Calculated properties

Compound, Symmetry, Method, Result
InCuNiTi, F-43m, DFT-LDA, volume of the conventional unit cell 218.4 Å³; number of atoms in the cell 16; volume per atom 13.65 Å³
AlGaCo, Cmcm, r2SCAN meta-GGA, cell volume V (Z = 8) 359.0 Å³
MnEu2SbO7, Imma, r2SCAN+U, volume of the unit cell 552.2 Å³; number of atoms in the cell 44
V2SnNiO8, C2/m, DFT-LDA, unit-cell volume 283.1 Å³; number of atoms in the cell 24
MnSiF6, P-31c, r2SCAN+U, unit-cell volume 181.6 Å³; number of atoms in the cell 16
Cs2PdHgBr6, I4/mmm, DFT (PBEsol), volume of the unit cell 658.1 Å³; number of formula units Z 2
Al3BN2P2, P3m1, SevenNet-l3i5 (machine-learned potential), cell volume 103.3 Å³; number of formula units Z 1
Ba3Fe2TiO8, Ama2, r2SCAN+U, cell volume V (Z = 4) 804.7 Å³
MoTiN2, Pmm2, PET-MAD-S 1.6 (machine-learned potential), unit cell volume 39.29 Å³; number of formula units Z 1
NaCa2Ni2V2O12As, P21/c, r2SCAN+U, volume of the conventional unit cell (80 atoms) 994.4 Å³
Hg4SSeTe2, Fmm2, Stillinger-Weber (force field), unit cell volume 958.9 Å³; number of atoms in the cell 32; volume per atom 29.97 Å³
Ta2Nb4AsP5, Cm, r2SCAN meta-GGA, unit cell volume 387.2 Å³; number of formula units Z 2